First-principles data

trigonal TlAl₂AsO₆ (P312, trigonal) by PBEsol, Reuss's bound at 300 K => Reuss bulk modulus at 300 K by PBEsol 57.4 GPa
SbCH3Cl2 (P21/m) by r2SCAN+rVV10 => formation energy -0.49 eV per atom